First-principles data

formula  space group  case  method  result
Ibam Ba2ZnSb2(010) on R-3m BaNiF6(10-10)  -  -  r²SCAN+rVV10 with HSE06 band edges  valence band offset (Ba$_2$ZnSb$_2$ relative to BaNiF$_6$) 3.62 eV
W$_4$V$_2$Ta$_3$  P$\bar{3}$m1  -  r2SCAN  elastic stiffness C11 304 GPa; elastic stiffness C12 198 GPa; elastic stiffness C13 207 GPa; elastic stiffness C33 357 GPa; elastic stiffness C44 70.0 GPa; elastic stiffness C14 22.9 GPa
Ti$_3$Sr$_2$BaO$_9$  P$\bar{3}$m1  +2.4% [11$\bar{2}$0] uniaxial strain  HSE06  calculated smallest direct gap 3.381 eV
RhNiLaCa  Amm2  -  r2SCAN  plasma energy 1.74 eV; root-mean-square Fermi velocity 3.36 ×10⁵ m/s; ρλ 59.5 ×10⁻¹⁶ Ω m²; min. plasma freq. 1.28 eV; maximum plasma frequency 2.24 eV; ρλ along the most favorable axis 40.2 ×10⁻¹⁶ Ω m²